First-principles data

Q: What does DFT-PBEsol give for Sr8Pt2PdAu [P-1]?
A: The conventional cell volume (Z = 1) is 459.5 Å³ and the volume per atom is 38.29 Å³.

Q: What does DFT (r2SCAN) give for LiSr₂Fe₂N₃ [C2/c]?
A: The unit-cell volume is 489.0 Å³ and the number of formula units Z is 4.

Task: estimate the DFT (r2SCAN) result for Hf3NbC4 [Cmmm].
Answer: conventional cell volume (16 atoms) 194.1 Å³ and volume per atom 12.13 Å³

Q: What does r2SCAN+U give for PbFeO₃ [P4mm]?
A: The volume of the conventional unit cell is 64.95 Å³ and the number of formula units Z is 1.

Q: What does Tersoff (force field) give for diamond-cubic Ge [Fd-3m]?
A: The conventional cell volume is 181.0 Å³ and the number of atoms in the cell is 8.

Task: estimate the hybrid DFT (HSE06) result for Sn₃Ge₂SiN₈ [R3m].
Answer: unit-cell volume (hexagonal axes) 465.6 Å³ and number of formula units Z 3

Q: What does DFT-PBEsol give for Hf₂ZrTiO₈ [C222]?
A: The cell volume is 320.9 Å³, the number of formula units Z is 2 and the volume per atom is 13.37 Å³.

Q: What does DFT (r2SCAN) give for K₃Cd₂ZnF₉ [P-3m1]?
A: The unit cell volume is 233.1 Å³, the number of formula units Z is 1 and the volume per atom is 15.54 Å³.

Q: What does MACE-MPA-0 (machine-learned potential) give for GaSc₃O₆ [R3]?
A: The conventional cell volume (hexagonal axes) is 344.6 Å³ and the number of formula units Z is 3.

Q: What does rev-vdW-DF2 give for In₂SnSe₃ [P2₁/m]?
A: The unit-cell volume is 319.8 Å³ and the number of atoms in the cell is 12.

Q: What does DFT (LDA) give for InGaAl₂O₆ [Cm]?
A: The cell volume V is 202.1 Å³ and the number of formula units Z is 2.

Q: What does DFT-PBEsol give for Si₃C₂Ge [C222₁]?
A: The cell volume V (24 atoms) is 319.6 Å³ and the volume per atom is 13.32 Å³.

Q: What does DFT (r2SCAN) give for YScAl₂O₆ [Pmn2₁]?
A: The unit cell volume (20 atoms) is 195.2 Å³.

Q: What does DFT (LDA) give for AgInSn [P3m1]?
A: The cell volume V is 66.01 Å³, the number of atoms in the cell is 3 and the volume per atom is 22.00 Å³.

Task: estimate the DFT-PBE result for cubic perovskite lanthanum manganese oxide.
Answer: unit cell volume (5 atoms) 59.34 Å³ and volume per atom 11.87 Å³

Task: estimate the DFT-PBEsol result for In8As2PSb5 [Cm].
Answer: cell volume 1017 Å³ and number of atoms in the cell 32

Task: estimate the DFT-PBEsol result for GePtS₃Se [C2/m].
Answer: volume of the conventional unit cell (24 atoms) 487.5 Å³

Q: What does DFT (r2SCAN) give for SrFePdP [P4/nmm]?
A: The volume of the conventional unit cell (Z = 2) is 157.9 Å³.

Task: estimate the DFT (r2SCAN) result for Li₂BaPb [Pmmn].
Answer: cell volume V (Z = 2) 233.8 Å³

Task: estimate the rVV10 result for HfMnSe₄ [C2/m].
Answer: volume of the unit cell (12 atoms) 284.2 Å³

Task: estimate the GAM result for Sc₄InSnC₂ [P-6m2].
Answer: cell volume 149.6 Å³ and number of atoms in the cell 8

Task: estimate the PET-OMat-S (machine-learned potential) result for ScIr₂AuB₂ [Cmmm].
Answer: cell volume V (12 atoms) 165.0 Å³

Task: estimate the PET-OMAD-S (machine-learned potential) result for Mg₂RuCu [P4/mmm].
Answer: conventional cell volume (4 atoms) 58.54 Å³ and volume per atom 14.63 Å³

Q: What does GFN1-xTB (tight binding) give for fluorite titanium(IV) oxide?
A: The cell volume (Z = 4) is 108.6 Å³.